1. ordered Sb2Te1.5S1.5 in Pmc2_1: HSE06+D3 cell volume 527.4 Å³, number of atoms in the cell 20
2. CdZnBr2I2 in Pmm2: PET-OMAD-S+D3(BJ) (machine-learned potential) cell volume 188.4 Å³, number of atoms in the cell 6, volume per atom 31.41 Å³
3. B2PSb in I-42d: PET-OMAD-S (machine-learned potential) cell volume 228.3 Å³, number of formula units Z 4
4. GaP: MACE-MPA-0+D3(BJ) (machine-learned potential) cell volume (8 atoms) 161.7 Å³
5. GaBiO3 in Cm: MACE-MPA-0 (machine-learned potential) cell volume 137.5 Å³, number of atoms in the cell 10
6. CeRbS2 in R-3m: r²SCAN cell volume (hexagonal axes, Z = 3) 361.8 Å³
7. luzonite-type Ga0.75Al0.25As: r2SCAN+rVV10 cell volume 180.5 Å³, number of atoms in the cell 8, volume per atom 22.56 Å³
8. Sc3Sb3N2 in P-3m1: r²SCAN cell volume 149.0 Å³, number of atoms in the cell 8, volume per atom 18.62 Å³
9. In2YCsBr6 in R3: DFT-LDA (remark: doubtful: it relaxed to a cell whose proportions differ from the given one's by over 8%) cell volume (hexagonal axes) 1042 Å³, number of formula units Z 3
10. Ruddlesden–Popper Zr2Ba3O7: r2SCAN+rVV10 cell volume (24 atoms) 382.4 Å³
11. TiS5 in Cmcm: r2SCAN+D3(BJ) cell volume 481.7 Å³, number of atoms in the cell 24, volume per atom 20.07 Å³
12. Cr2Sc2Pb3As2O5 in I4/mmm: GGA-PBEsol cell volume (Z = 2) 449.8 Å³
13. LaCaS2 in R-3m: GGA-PBEsol cell volume (hexagonal axes, Z = 3) 280.2 Å³
14. AgCuSr in P-6m2: optB88-vdW cell volume 74.50 Å³, number of atoms in the cell 3
15. Ca4K2Si8O21 in P-1: r²SCAN cell volume (35 atoms) 480.9 Å³
16. α-VSr2O4: r²SCAN cell volume 182.9 Å³, number of formula units Z 2
17. ZrMn2Ir3 in P-3m1: r²SCAN cell volume (12 atoms) 183.5 Å³
18. BeCu2Sr in R-3m: r²SCAN cell volume (hexagonal axes, Z = 3) 225.1 Å³
19. Hg3S2Se in P3m1: GGA-PBEsol cell volume 158.9 Å³, number of formula units Z 1
20. Cd3PbSe2Te2 in Amm2: PET-MAD-S 1.6 (machine-learned potential) cell volume 523.0 Å³, number of atoms in the cell 16, volume per atom 32.69 Å³
21. MoTa2Ti in F-43m: GGA-PBEsol cell volume (16 atoms) 264.9 Å³, volume per atom 16.56 Å³
22. CaAgTl2Cl5 in Cmc2_1: r2SCAN+rVV10 cell volume (36 atoms) 972.4 Å³, volume per atom 27.01 Å³
23. Sc4SeS5 in C2/m: r²SCAN cell volume 443.8 Å³, number of formula units Z 2
24. D024 Pd3Ti in P6_3/mmc: BEEF-vdW cell volume (Z = 4) 246.7 Å³